{"formula": "FeOF", "sg": "Pnma, No. 62", "case": "temperature: 600 K", "xc": "r2SCAN+U", "median speed (heat carriers along the worst direction) [km/s]": 2.3, "median lifetime (heat carriers along the worst direction) [ps]": 2.4}
{"formula": "Zn₃InAlO₆", "sg": "R3m, No. 160", "case": "temperature: 300 K", "xc": "r²SCAN", "median speed (heat carriers along the best direction) [km/s]": 2.4, "median lifetime (heat carriers along the best direction) [ps]": 34}